Simulation summary

## C36H30N4 (P-1)
r²SCAN+D3(BJ) results
remark: doubtful: the cell isn't fully relaxed
cell volume V: 669.2 Å³
number of formula units Z: 1

## In4Se3S (P-6m2)
optB88-vdW results
cell volume V (16 atoms): 480.2 Å³

## Hf2InN (R3m)
r²SCAN results
cell volume V (hexagonal axes, 12 atoms): 201.2 Å³

## InCaSe2 (P4/mmm)
LDA results
cell volume V: 96.76 Å³
number of atoms in the cell: 4